When monoclinic Mn₂MgO₄ [Cc, no. 9] is calculated with r2SCAN+U, the mean Bader basin volume (Mg) is 4.9 Å³, the mean Bader basin volume (Mn) is 8.6 Å³ and the mean Bader basin volume (O) is 13.3 Å³.